DFT results

1. Sr2CaSb2 (P-3m1): r2SCAN+rVV10 and r2SCAN strongest infrared line 124 cm-1, strongest infrared line's intensity 700 km/mol, total infrared intensity 1156 km/mol, highest polar longitudinal frequency 177 cm-1